{"compound": "Al3Sc(111) on MgF2(110) (rutile structure)", "method": "r2SCAN+rVV10", "remark": "this method failed a lab check: a work of adhesion's change between two substrates", "ideal work of separation (W_sep) [J/m2]": 0.520, "min(W_sep, 2γ_metal) [J/m2]": 0.518, "equilibrium contact angle [°]": 131}
{"compound": "tetragonal barium carbide", "method": "diffusion Monte Carlo on cohesion (with LDA's fixed nodes)", "DMC atomization energy per atom [eV per atom]": 5.81}
{"compound": "CaIn2SnBi2", "space_group": "Pmc21", "method": "r2SCAN+rVV10", "color coordinate L*": 86, "a*": 0.00, "CIELAB yellow-blue coordinate b*": 0.00, "C* (CIELAB color)": 1}
{"compound": "Na2PSe2S", "space_group": "C2/m", "method": "r2SCAN+rVV10", "formation energy [eV per atom]": -0.89}
{"compound": "lanthanum oxyselenide (La2O2Se)", "space_group": "I4/mmm", "method": "DFT-r2SCAN", "bulk modulus divided by modulus of rigidity": 2.68, "longitudinal acoustic velocity [km s⁻¹]": 4.24, "shear-wave speed cs [km s⁻¹]": 2.12, "average elastic wave velocity vm [km s⁻¹]": 2.37, "ΘD [K]": 257, "minimum lattice thermal conductivity κ_min [W/(m K)]": 0.63}
{"compound": "Mn2Au", "space_group": "I4/mmm", "method": "DFT-r2SCAN", "magnetic moment per atom [μ_B/atom]": 0.00}
{"compound": "Y2CoGeO6", "space_group": "P21/c", "method": "r2SCAN+U", "stiffness coefficient c44 [GPa]": 117, "stiffness coefficient c55 [GPa]": 84.5, "stiffness coefficient c66 [GPa]": 76.9, "stiffness coefficient c15 [GPa]": -1.6, "stiffness coefficient c25 [GPa]": -7.4, "stiffness coefficient c35 [GPa]": 16.1}
{"compound": "chalcopyrite silver gallium selenide", "method": "r2SCAN+D4", "formation energy [eV per atom]": -0.53, "lab value": "formation enthalpy -239.4 kJ/mol (298 K, EMF)"}
{"compound": "Pt(100)/antimonene monolayer junction", "method": "r2SCAN+rVV10 with HSE06 band edges", "remark": "this method failed a lab check: a barrier's change between two contacts, against spectra", "n-type barrier height [eV]": 0.985, "p-type barrier height [eV]": 0.484}
{"compound": "Cs3KAu6S5", "space_group": "P31m", "method": "r2SCAN+rVV10", "electron DOS mass mde [m0]": 1.2, "effective density of states in the conduction band at 300 K [per cm³]": 3.4e+19, "spacing of the two lowest CBs [eV]": 0.48, "hole effective mass mp* [m0]": 2.9, "hole DOS effective mass [m0]": 4.6, "Nv at 300 K [per cm³]": 2.5e+20}
{"compound": "K2NaTlO3", "space_group": "P21/c", "method": "DFT-r2SCAN", "compression modulus [GPa]": 39}
{"compound": "Pb2CdS3", "space_group": "Immm", "method": "DFT-r2SCAN", "unit-cell parameter a [Å]": 4.058, "length of lattice vector b [Å]": 5.896, "cell length c [Å]": 12.31, "ρ [g/cm3]": 7.025, "nearest-neighbor distance averaged over all atoms [Å]": 2.806, "minimum distance between any two atoms [Å]": 2.730}
{"compound": "Al2SiTe", "space_group": "I-42d", "system": "interstitial Si (Si_i), in the growth regime where the defect forms most readily", "method": "r2SCAN+rVV10 with HSE06 band edges", "midgap formation energy [eV]": 2.93}
{"compound": "SrCeEuNbO6", "space_group": "P-1", "method": "r2SCAN+U", "absolute value of the nuclear quadrupole coupling constant of europium [MHz]": 276, "highest-frequency Eu NQR line [MHz]": 79.0}
{"compound": "Ti2WC3", "space_group": "C2/m", "method": "DFT-r2SCAN", "stiffness coefficient c11 [GPa]": 603, "stiffness coefficient c12 [GPa]": 146, "stiffness coefficient c13 [GPa]": 170, "stiffness coefficient c22 [GPa]": 601, "stiffness coefficient c23 [GPa]": 173, "stiffness coefficient c33 [GPa]": 572}
{"compound": "MgFeGe2O6", "space_group": "C2/c", "system": "temperature: 300, mass of: Mg, mass: 65.4", "method": "Boltzmann equation in r2SCAN+U, with Mg's mass set to 65.4", "remark": "without scattering by spins", "κl,avg (300 K, BTE, r2SCAN+U, mass of one element modified) [W/(m K)]": 9.22, "lattice thermal conductivity along the most conductive direction at 300 K from the Boltzmann transport equation (r2SCAN+U, atomic mass of one element changed) [W/(m K)]": 12.07, "lowest directional κL at 300 K (r2SCAN+U, phonon BTE, one element's mass altered) [W/(m K)]": 7.75, "r²SCAN+U Boltzmann-transport phonon thermal conductivity anisotropy factor (maximum/minimum) at 300 K with one element's atomic mass altered": 1.56, "average κL without isotope scattering at 300 K (r2SCAN+U BTE, one element's mass changed) [W/(m K)]": 9.36, "a-axis lattice thermal conductivity at 300 K (BTE, r2SCAN+U, atomic mass of one element modified) [W/(m K)]": 8.04}
{"compound": "L10 CoNi", "system": "1:1 superlattice", "method": "PBEsol+DMFT", "largest paramagnetic-state d-shell local moment at long times [μ_B]": 1.025, "largest unscreened (instantaneous) d-shell local moment [μ_B]": 1.670, "quasiparticle mass enhancement": 2.433}
{"compound": "Zr2BAs", "space_group": "Cmcm", "method": "MS1", "calculated electronic band gap [eV]": 0.00}
{"compound": "ZnSc2SeS3", "space_group": "Cm", "method": "DFT-PBEsol", "formation energy [eV per atom]": -1.32}
{"compound": "Hf2IrPtCu2Al2", "space_group": "P-4m2", "method": "PET-OMat-S (machine-learned potential)", "C44 [GPa]": 32.11, "VRH Poisson's ratio": 0.440, "longitudinal sound speed in the polycrystalline material [km s⁻¹]": 3.985, "polycrystalline transverse sound velocity [km s⁻¹]": 1.302, "Debye temperature ΘD from the average sound velocity [K]": 176.2}
{"compound": "BaSbSe2F", "space_group": "P4/nmm", "method": "r2SCAN+rVV10", "effective mass of conduction electrons within the a–b plane [m0]": 0.067, "electron mass parallel to the c-axis [m0]": 12}
{"compound": "TlPb2NpO8", "space_group": "Cmmm", "method": "DFT-r2SCAN", "nearest-neighbour Np–O distance [Å]": 2.06, "nearest-neighbour Tl–O distance [Å]": 2.15, "nearest-neighbour Pb–O distance [Å]": 2.22}
{"compound": "TaFeCoNi", "space_group": "Pmmm", "method": "DFT-r2SCAN", "unscreened plasma frequency [eV]": 3.82, "Fermi-surface rms average of vF [×10⁵ m/s]": 4.61, "ρ·λ [×10⁻¹⁶ Ω m²]": 17.1, "lowest Drude plasma frequency [eV]": 3.70, "Drude plasma energy (maximum over directions) [eV]": 3.93, "ρλ product along the best axis [×10⁻¹⁶ Ω m²]": 16.4}
{"compound": "La5B4N9", "space_group": "Pbcm", "method": "r2SCAN with spin–orbit coupling", "intrinsic thermopower at 900 K with a scattering rate proportional to the density of states [uV/K]": -477}